DFT results

crystal; symmetry; system; method; remark; result
orthorhombic Dy2B4C; #71; electrons; r²SCAN + SOC; The undoped crystal's own electrons and holes change the coefficient by 10 μV/K or more up to 10²¹ per cm³ at 300 K, up to 10²¹ at 600 K and up to 10²¹ at 900 K, and the second set's often at heavier doping and lower temperature too. Those values hang on the overlap, and on giving electrons and holes the same relaxation time. r2SCAN can close a real gap; "peak thermoelectric power factor per relaxation time at 300 K 0.66 ×10¹⁰ W/(m K² s); peak thermoelectric power factor per relaxation time at 600 K 1.9 ×10¹⁰ W/(m K² s); peak thermoelectric power factor per relaxation time at 900 K 3.0 ×10¹⁰ W/(m K² s)"
AgTi2(PO4)3; R-3c; electrons; HSE06 + SOC; The electrons are so heavy that they may hop rather than move in bands, which the calculation assumes; "peak thermoelectric power factor per relaxation time at 300 K 4.1 ×10¹⁰ W/(m K² s); peak thermoelectric power factor per relaxation time at 600 K 6.4 ×10¹⁰ W/(m K² s); peak thermoelectric power factor per relaxation time at 900 K 7.3 ×10¹⁰ W/(m K² s)"
pyrochlore lutetium stannate; -; electrons; HSE06 + SOC; -; "peak thermoelectric power factor per relaxation time at 300 K 2.4 ×10¹⁰ W/(m K² s); peak thermoelectric power factor per relaxation time at 600 K 6.6 ×10¹⁰ W/(m K² s); peak thermoelectric power factor per relaxation time at 900 K 12 ×10¹⁰ W/(m K² s)"
lautite (CuAsS); Pnma; electrons; HSE06 + SOC; -; "peak thermoelectric power factor per relaxation time at 300 K 15 ×10¹⁰ W/(m K² s); peak thermoelectric power factor per relaxation time at 600 K 40 ×10¹⁰ W/(m K² s); peak thermoelectric power factor per relaxation time at 900 K 64 ×10¹⁰ W/(m K² s)"
BaAlGeF; P4/nmm; electrons; HSE06 + SOC; -; "peak thermoelectric power factor per relaxation time at 300 K 1.5 ×10¹⁰ W/(m K² s); peak thermoelectric power factor per relaxation time at 600 K 6.0 ×10¹⁰ W/(m K² s); peak thermoelectric power factor per relaxation time at 900 K 13 ×10¹⁰ W/(m K² s)"
tetragonal CaB2C2; #140; electrons; HSE06 + SOC; -; "peak thermoelectric power factor per relaxation time at 300 K 8.5 ×10¹⁰ W/(m K² s); peak thermoelectric power factor per relaxation time at 600 K 30 ×10¹⁰ W/(m K² s); peak thermoelectric power factor per relaxation time at 900 K 66 ×10¹⁰ W/(m K² s)"
orthorhombic zirconium(IV) nitride; #62; holes; HSE06 + SOC; -; "peak thermoelectric power factor per relaxation time at 300 K 3.8 ×10¹⁰ W/(m K² s); peak thermoelectric power factor per relaxation time at 600 K 12 ×10¹⁰ W/(m K² s); peak thermoelectric power factor per relaxation time at 900 K 21 ×10¹⁰ W/(m K² s)"
cubic perovskite praseodymium aluminate; -; electrons; DFT-HSE06; -; "peak thermoelectric power factor per relaxation time at 300 K 5.3 ×10¹⁰ W/(m K² s); peak thermoelectric power factor per relaxation time at 600 K 15 ×10¹⁰ W/(m K² s); peak thermoelectric power factor per relaxation time at 900 K 27 ×10¹⁰ W/(m K² s)"
trigonal ZrSn2O6; #162; electrons; r²SCAN + SOC; -; "peak thermoelectric power factor per relaxation time at 300 K 20 ×10¹⁰ W/(m K² s); peak thermoelectric power factor per relaxation time at 600 K 48 ×10¹⁰ W/(m K² s); peak thermoelectric power factor per relaxation time at 900 K 73 ×10¹⁰ W/(m K² s)"
hexagonal SrAgAs; #194; holes; r²SCAN + SOC; The undoped crystal's own electrons and holes change the coefficient by 10 μV/K or more up to 10¹⁸ per cm³ at 300 K, up to 10¹⁹ at 600 K and up to 10¹⁹ at 900 K, and the second set's often at heavier doping and lower temperature too. Those values, of which some even have their sign reversed, hang on the gap, and on giving electrons and holes the same relaxation time. r2SCAN usually makes a gap too narrow. HSE06 gives these bands a gap of 0.32 eV; "peak thermoelectric power factor per relaxation time at 300 K 4.5 ×10¹⁰ W/(m K² s); peak thermoelectric power factor per relaxation time at 600 K 13 ×10¹⁰ W/(m K² s); peak thermoelectric power factor per relaxation time at 900 K 23 ×10¹⁰ W/(m K² s)"
BaNbO3; P63/mmc; holes; HSE06 + SOC; -; "peak thermoelectric power factor per relaxation time at 300 K 11 ×10¹⁰ W/(m K² s); peak thermoelectric power factor per relaxation time at 600 K 25 ×10¹⁰ W/(m K² s); peak thermoelectric power factor per relaxation time at 900 K 37 ×10¹⁰ W/(m K² s)"
half-Heusler lithium zinc nitride; -; holes; r²SCAN + SOC; The undoped crystal's own electrons and holes change the coefficient by 10 μV/K or more up to 10¹⁸ per cm³ at 900 K, and the second set's often at heavier doping and lower temperature too. Those values hang on the gap, and on giving electrons and holes the same relaxation time. r2SCAN usually makes a gap too narrow. HSE06 gives these bands a gap of 1.90 eV; "peak thermoelectric power factor per relaxation time at 300 K 19 ×10¹⁰ W/(m K² s); peak thermoelectric power factor per relaxation time at 600 K 53 ×10¹⁰ W/(m K² s); peak thermoelectric power factor per relaxation time at 900 K 90 ×10¹⁰ W/(m K² s)"
tetragonal Ba3In2O6; #139; holes; r²SCAN + SOC; -; "peak thermoelectric power factor per relaxation time at 300 K 9.7 ×10¹⁰ W/(m K² s); peak thermoelectric power factor per relaxation time at 600 K 25 ×10¹⁰ W/(m K² s); peak thermoelectric power factor per relaxation time at 900 K 47 ×10¹⁰ W/(m K² s)"
tetragonal Ag2InAlSe4; #82; holes; HSE06 + SOC; -; "peak thermoelectric power factor per relaxation time at 300 K 12 ×10¹⁰ W/(m K² s); peak thermoelectric power factor per relaxation time at 600 K 31 ×10¹⁰ W/(m K² s); peak thermoelectric power factor per relaxation time at 900 K 44 ×10¹⁰ W/(m K² s)"
orthorhombic Bi4O4Se3; #38; electrons; HSE06 + SOC; -; maximum power factor divided by relaxation time at 300 K with a Seebeck coefficient magnitude of at least 100 μV/K 3.9 ×10¹⁰ W/(m K² s)
rhombohedral InAlO2; #166; holes; HSE06 + SOC; -; "peak thermoelectric power factor per relaxation time at 300 K 17 ×10¹⁰ W/(m K² s); peak thermoelectric power factor per relaxation time at 600 K 31 ×10¹⁰ W/(m K² s); peak thermoelectric power factor per relaxation time at 900 K 39 ×10¹⁰ W/(m K² s)"
rhombohedral Bi2TeS2; #160; electrons; HSE06 + SOC; -; "peak thermoelectric power factor per relaxation time at 300 K 1.9 ×10¹⁰ W/(m K² s); peak thermoelectric power factor per relaxation time at 600 K 6.3 ×10¹⁰ W/(m K² s); peak thermoelectric power factor per relaxation time at 900 K 12 ×10¹⁰ W/(m K² s)"
rhombohedral rhodium trifluoride; #167; holes; r²SCAN + SOC; The undoped crystal's own electrons and holes change the coefficient by 10 μV/K or more up to 10¹⁸ per cm³ at 900 K, and the second set's often at heavier doping and lower temperature too. Those values hang on the gap, and on giving electrons and holes the same relaxation time. r2SCAN usually makes a gap too narrow. HSE06 gives these bands a gap of 3.12 eV; "peak thermoelectric power factor per relaxation time at 300 K 10 ×10¹⁰ W/(m K² s); peak thermoelectric power factor per relaxation time at 600 K 20 ×10¹⁰ W/(m K² s); peak thermoelectric power factor per relaxation time at 900 K 22 ×10¹⁰ W/(m K² s)"
rhombohedral Ba2CuO2Cl; #166; holes; HSE06 + SOC; The holes are so heavy that they may hop rather than move in bands, which the calculation assumes; "peak thermoelectric power factor per relaxation time at 300 K 16 ×10¹⁰ W/(m K² s); peak thermoelectric power factor per relaxation time at 600 K 20 ×10¹⁰ W/(m K² s); peak thermoelectric power factor per relaxation time at 900 K 20 ×10¹⁰ W/(m K² s)"
triclinic Al17O21N3; #1; holes; r²SCAN + SOC; The holes are so heavy that they may hop rather than move in bands, which the calculation assumes; "peak thermoelectric power factor per relaxation time at 300 K 5.3 ×10¹⁰ W/(m K² s); peak thermoelectric power factor per relaxation time at 600 K 5.3 ×10¹⁰ W/(m K² s); peak thermoelectric power factor per relaxation time at 900 K 6.0 ×10¹⁰ W/(m K² s)"
monoclinic Cu2ZnSnTe2Se2; #5; holes; r²SCAN + SOC; The undoped crystal's own electrons and holes change the coefficient by 10 μV/K or more up to 10¹⁹ per cm³ at 300 K, up to 10²⁰ at 600 K and up to 10²⁰ at 900 K, and the second set's often at heavier doping and lower temperature too. Those values, of which some even have their sign reversed, hang on the gap, and on giving electrons and holes the same relaxation time. r2SCAN usually makes a gap too narrow. HSE06 gives these bands a gap of 0.50 eV; "maximum power factor divided by relaxation time at 300 K with a Seebeck coefficient magnitude of at least 100 μV/K 5.7 ×10¹⁰ W/(m K² s); maximum power factor divided by relaxation time at 600 K with a Seebeck coefficient magnitude of at least 100 μV/K 29 ×10¹⁰ W/(m K² s)"
cubic Ga4As3P; #215; electrons; r²SCAN + SOC; -; "maximum power factor divided by relaxation time at 300 K with a Seebeck coefficient magnitude of at least 100 μV/K 11 ×10¹⁰ W/(m K² s); maximum power factor divided by relaxation time at 600 K with a Seebeck coefficient magnitude of at least 100 μV/K 56 ×10¹⁰ W/(m K² s)"
orthorhombic Ag3VS4; #31; electrons; HSE06 + SOC; -; "peak thermoelectric power factor per relaxation time at 300 K 18 ×10¹⁰ W/(m K² s); peak thermoelectric power factor per relaxation time at 600 K 24 ×10¹⁰ W/(m K² s); peak thermoelectric power factor per relaxation time at 900 K 25 ×10¹⁰ W/(m K² s)"
trigonal LaPdSbO6; #149; electrons; r²SCAN + SOC; -; "peak thermoelectric power factor per relaxation time at 300 K 14 ×10¹⁰ W/(m K² s); peak thermoelectric power factor per relaxation time at 600 K 26 ×10¹⁰ W/(m K² s); peak thermoelectric power factor per relaxation time at 900 K 28 ×10¹⁰ W/(m K² s)"